Simulation summary

With Boltzmann equation in r2SCAN+U, with Mo's mass set to 118.7, we obtain for majindeite (Mg2Mo3O8) (temperature: 300, mass of: Mo, mass: 118.7) a relative coherence contribution to the lattice thermal conductivity at room temperature (BTE, r2SCAN+U, mass of one element modified) of 1.70 %, a relative contribution of four-phonon processes to the scattering of heat-carrying modes at room temperature, from the r²SCAN+U Boltzmann transport equation with the atomic mass of one element modified of 1.7 %, a κ-weighted median phonon MFP at room temperature with mass substitution on one element (Boltzmann transport, r2SCAN with Hubbard U) of 86.5 nm, a lattice thermal conductivity along the a axis at room temperature from the Boltzmann transport equation using r²SCAN+U, with the mass of one element altered of 21.96 W/(m·K), a κ_lat,b(300 K) from r²SCAN+U BTE calculations with the mass of one atomic species changed of 21.96 W/(m·K) and a lattice thermal conductivity along the c axis at room temperature (BTE, r2SCAN+U, one element's mass altered) of 11.34 W/(m·K).